{"formula": "YCu8Zn3", "sg": "P3m1", "xc": "r2SCAN", "electric field gradient Vzz at Y [×10²¹ V/m²]": -4.03, "Y quadrupolar asymmetry parameter ηQ": 0.00}
{"formula": "BiGaAlSe4", "sg": "P4/nnc", "xc": "r2SCAN+rVV10", "electric field gradient Vzz at Bi [×10²¹ V/m²]": -86.2, "Bi quadrupolar asymmetry parameter ηQ": 0.00, "magnitude of the Bi quadrupole coupling constant [MHz]": 880, "highest zero-field quadrupole resonance frequency of the Bi nuclei [MHz]": 147, "electric field gradient Vzz at Ga [×10²¹ V/m²]": -1.66, "Ga quadrupolar asymmetry parameter ηQ": 0.28}